[PET-OMat-S (machine-learned potential)] tetragonal SnAlCo2 (No. 123), ordered, space group P4/mmm, 33% unlike pairs: energy relative to the P4/mmm order with 67% unlike pairs = 0.059 meV/atom